{"compound": "K2CdAu4S4", "space_group": "Ibam", "system": "at 300 K", "method": "r2SCAN meta-GGA", "median MFP of heat-carrying phonons [nm]": 11, "median group velocity of heat-carrying phonons [km s⁻¹]": 0.97, "median relaxation time of heat-carrying phonons [ps]": 9.7}